Calculated properties

Q: What does HSE06+D3 give for ScSnSbS5 (space group P21/m)?
A: The volume of the conventional unit cell (16 atoms) is 358.6 Å³ and the volume per atom is 22.41 Å³.